When ordered Mg0.5Zn0.5O (I4_1/amd) is calculated with PBE, the crystal density is 5.11 g/cc, the formation energy ΔE_cp relative to the most competing phases is 69 meV per atom and the cohesive energy is 4.20 eV per atom.

When Cs2NaS4Ta (Cmc2_1) is calculated with r2SCAN, the crystal density is 3.55 g/cc, the formation energy ΔE_cp relative to the most competing phases is 34 meV per atom and the cohesive energy is 4.24 eV per atom.

We ran r2SCAN on BeNdO3Rb (P6_3/mmc) and found that its crystal density is 5.04 g/cc and its formation energy ΔE_cp relative to the most competing phases is 76 meV per atom.

When Ag2CdLu2Se5 (C2/m) is calculated with r2SCAN+rVV10, the crystal density is 7.77 g/cc, the formation energy ΔE_cp relative to the most competing phases is 51 meV per atom and the cohesive energy is 4.22 eV per atom.